Computed values

AgBiP2S6 (No. 146) | HSE06 | magnetic moment per atom: 0.00 μ_B/atom
Ca4OF6 (No. 137) | r2SCAN | magnetic moment per atom: 0.00 μ_B/atom
BaAg2Au2Sb2 (No. 166) | r2SCAN | magnetic moment per atom: 0.00 μ_B/atom
TaMnB (Pnma) | r2SCAN | magnetic moment per atom: 0.00 μ_B/atom
LaIr2GaSn (No. 129) | r2SCAN | magnetic moment per atom: 0.00 μ_B/atom
ZnUO4 (zinc monouranate) (No. 74) | r2SCAN+rVV10 | magnetic moment per atom: 0.00 μ_B/atom
LiFe2F7 (No. 24) | r2SCAN+U | magnetic moment per atom: 0.00 μ_B/atom
InSiTe3 (No. 148) | r2SCAN | magnetic moment per atom: 0.00 μ_B/atom
Li4ZrTiN4 (No. 8) | HSE06 | magnetic moment per atom: 0.00 μ_B/atom
ilmenite cobalt titanium trioxide | PBE | magnetic moment per atom: 0.00 μ_B/atom
orthorhombic thallium monoiodide | r2SCAN | magnetic moment per atom: 0.00 μ_B/atom
Ho3Mg3CuGa2 (P-62m) | r2SCAN (remark: 4f moments left out) | magnetic moment per atom: 0.00 μ_B/atom